Simulation summary

## Ga2PN in Cm
r2SCAN results
conventional cell volume (16 atoms): 247.9 Å³

## orthorhombic IrCo6 in No. 63
SevenNet-l3i5 (machine-learned potential) results
conventional cell volume: 339.6 Å³
number of atoms in the cell: 28